Computed values

According to r²SCAN+U, Cu9Ta16O48 [Fmmm] has a calculated band gap of 0.0 eV.

At the r²SCAN + SOC level, SrPaNbO6 [P-31c] shows a valence spin splitting of 0.00 meV, a valence spin splitting coefficient α of 0.00 eV Å, a conduction spin splitting of 0.00 meV and a conduction spin splitting coefficient α of 0.00 eV Å.

According to r²SCAN+rVV10, C4H18Cl6Hg3N2O2S2 [P-1] has an elastic constant (C45) of -1.3 GPa, an elastic constant (C46) of -0.6 GPa and an elastic constant (C56) of -0.3 GPa.

At the HSE06 level, a film of InGaAs2 (001) [zincblende (100)] on cubic CuI (100), lattice match 2 (remark: not checked against measurements) shows a valence offset (film less substrate) of -0.35 eV and a conduction offset (film less substrate) of -2.31 eV.

According to PBEsol, BaBiAsO6 [P312] (at the lattice parameters of SrBiAsO6) has a lowest optical phonon at the zone centre (negative if imaginary) of 73.59 cm⁻¹, a mean electronic relative permittivity of 4.308, a long-wavelength refractive index (mean over directions) of 2.075 and a birefringence (extraordinary less ordinary index) of -0.309.

At the PBEsol level, Al3GeP2 [I-4m2] shows a shear modulus of 34 GPa and a Young's modulus of 88 GPa.

At the HSE06 level, NbV2Mn3Al6 [Imm2] shows a calculated band gap of 0.5 eV.

According to r²SCAN+D3(BJ), C7H9NO2S [P1] (biaxially strained by +1.5% in the (100) plane) (remark: doubtful) has a mean electron effective mass of 2.43 m_e.

According to r²SCAN+U, Mg3FeAlGeO8 [R3m] has a formation energy of -2.6 eV/atom.

According to r²SCAN+D3(BJ), HfVSe4 [P2/m] has a mean distance from the V site to its 6 nearest neighbours of 2.542 Å.

At the r2SCAN level, InSbO4 [P21/c] (T/K = 600) shows a lattice thermal conductivity of 9.6 W/(m K), an isotopically pure lattice thermal conductivity of 9.6 W/(m K), a lattice thermal conductivity in 100 nm grains of 6.8 W/(m K), a lattice thermal diffusivity of 3.1 mm²/s, an isochoric heat capacity of 3.11 MJ/(m³ K) and a heat capacity weighted anharmonic linewidth percent of frequency of 2.2.

At the HSE06 level, a substitutionally disordered alloy of Zr0.25Hf0.75O2 [Pbca] shows a gaps to the conduction edge at other points (near k = (0.37, 0, 0)) of 5.74 eV.

According to LDA, CaCu4As2 [R-3m] has a density of states within about 0.2 eV of the Fermi level of 0.200 states/eV per atom.

According to HSE06, NaTl2TaO4 [Cm] has a mean distance from the Na site to its 4 nearest neighbours of 2.332 Å.

At the r2SCAN level, SrCuZnGa [R3m] shows an interband ε2 (3 eV) of 6.2 and an interband ε2 (5 eV) of 5.4.

At the r2SCAN level, CaMgP2O7 [P-1] shows an electron Frohlich coupling of 2.72, an electron polaron binding of 180 meV, an electron polaron mass of 0.88 m_e and a mean longitudinal polar phonon of 64 meV.

At the r²SCAN with HSE06 band edges level, Ge on Ga's site in RuGa2 [Fddd] (in the growth that favours it most) shows a formation energy with Fermi level in mid gap of 0.49 eV.

At the r2SCAN level, MgTiCu2 [Fm-3m] shows a nearest neighbours (Mg–Cu) of 2.65 Å and a nearest neighbours (Ti–Cu) of 2.65 Å.

At the r2SCAN level, Bi2BrF5 [Immm] shows a distance to the next valence band of 0.05 eV.

At the MACE-MPA-0 (machine-learned potential) level, SrMgSbH [P3m1] shows a volume of 23 Å³/atom.

At the r2SCAN level, Ca4Ag2Ga [R-3m] shows a mean Bader charge (Ca) of 1.29 e, a mean Bader charge (Ag) of -1.80 e and a mean Bader charge (Ga) of -1.58 e.

According to r²SCAN with HSE06 band edges, a Mg substitutional on Y (MgY) in alpha-YSF [P4/nmm] (remark: further charges may be stable) has a unpaired electrons (charge 0) of 1 and a unpaired electrons (charge -1) of 0.00.

According to HSE06, Na2H4InO4Br [P4/nmm] has a volume of 14 Å³/atom.

According to r2SCAN, Y2ScAlO [P4/mmm] has a bulk modulus of 94 GPa.

At the r2SCAN level, ErCuIn [P-62m] shows a plasma frequency of 3.79 eV, a rms Fermi velocity of 5.64 ×10⁵ m/s, a resistivity times mean free path of 19.9 ×10⁻¹⁶ Ω m², a lowest plasma frequency of 2.51 eV, a highest plasma frequency of 5.52 eV and a resistivity times mean free path along best axis of 9.90 ×10⁻¹⁶ Ω m².

At the optB88-vdW level, PdSn3 [Pmmn] (remark: doubtful: the k-mesh, or the interpolation on it, may be too coarse) shows a density of states within about 0.2 eV of the Fermi level of 0.466 states/eV per atom.

At the PBEsol level, CrNi27Si26 [Pm-3m] shows a density of 6.60 g/cm³, an energy above competing phases of 202 meV/atom and a states at Fermi level of 0.30 per eV per atom.

According to HSE06, Ni5PdSi3 [Amm2] has a density of states within about 0.2 eV of the Fermi level of 0.222 states/eV per atom.

At the r2SCAN level, Rb2PbCdF6 [Fm-3m] shows a r2SCAN gap without the coupling of 4.06 eV.

According to r2SCAN, a neutral Co-site vacancy (VCo) in η-carbide W6Co6C (in the cobalt-rich limit, 32e position at fractional coordinates 0.21, 0.21, 0.21) has a formation energy of 1.6 eV.

At the PBEsol level, NaGaAs [C2/m] (shear strain of +2.25% between the [001] and [010] directions) shows a lowest optical phonon at the zone centre (negative if imaginary) of 77.05 cm⁻¹.

At the r²SCAN+rVV10 level, CsScTeSe [R3m] shows an electron mass (in the ab plane) of 0.55 m_e and an electron mass (along c) of 1.2 m_e.